Computed values

PW91 predicts that AuPt3 [Pm-3m] has a volume of the unit cell of 65.16 Å³, a number of formula units Z of 1 and a volume per atom of 16.29 Å³.